{"compound": "ordered W0.5Mo0.5N", "space_group": "Pmm2", "system": "substitutional antimony on the tungsten site (SbW), site fraction 1/8", "method": "DFT (PBEsol)", "density of states within about 0.4 eV of the Fermi level [states/eV per atom]": 0.479}
{"compound": "A15 Nb3In", "method": "MS2", "density of states within about 0.4 eV of the Fermi level [states/eV per atom]": 1.282}
{"compound": "Mg2Pb", "space_group": "Fm-3m", "method": "DFT-LDA", "density of states within about 0.4 eV of the Fermi level [states/eV per atom]": 0.111}
{"compound": "Ta3TiC4", "space_group": "Pm-3m", "method": "DFT (PBEsol)", "density of states within about 0.4 eV of the Fermi level [states/eV per atom]": 0.301, "highest zone-centre vibration of the computed cell [cm⁻¹]": 650.8}
{"compound": "Pb6C5Ge", "space_group": "P3m1", "method": "r2SCAN+rVV10", "density of states within about 0.4 eV of the Fermi level [states/eV per atom]": 0.159}
{"compound": "RhCuAl4", "space_group": "I422", "system": "substitutional cadmium on the aluminum site (CdAl), site fraction 1/16", "method": "DFT (PBE)", "density of states within about 0.4 eV of the Fermi level [states/eV per atom]": 0.423}
{"compound": "AlB2-type ZrB2", "space_group": "P6/mmm", "method": "SCAN", "density of states within about 0.4 eV of the Fermi level [states/eV per atom]": 0.090}
{"compound": "Fe3C", "space_group": "Pnma", "system": "substitutional boron on the carbon site (BC), with 25% boron", "method": "DFT (PBEsol)", "density of states within about 0.4 eV of the Fermi level [states/eV per atom]": 0.973, "spin polarisation near the Fermi level [%]": -3.88, "net spin moment of the cell [μB]": 20.28, "largest spin moment on one atom [μB]": 1.880}
{"compound": "IrPd", "space_group": "P4/mmm", "method": "r2SCAN meta-GGA", "density of states within about 0.4 eV of the Fermi level [states/eV per atom]": 1.240}
{"compound": "ordered SnS1.5Te0.5", "space_group": "P3m1", "system": "neutral missing sulfur atom (VS) (site 3 of 3), 24-atom supercell", "method": "DFT-LDA", "density of states within about 0.4 eV of the Fermi level [states/eV per atom]": 0.279}
{"compound": "FeI2", "space_group": "P-3m1", "method": "rev-vdW-DF2", "density of states within about 0.4 eV of the Fermi level [states/eV per atom]": 1.057, "largest spin moment on one atom [μB]": 3.339, "measured": "ordered moment 3.7 μB (CdI2 type, for Fe)"}
{"compound": "NiRu3Al4", "space_group": "Im-3m", "method": "r2SCAN meta-GGA", "remark": "doubtful", "density of states within about 0.4 eV of the Fermi level [states/eV per atom]": 0.485}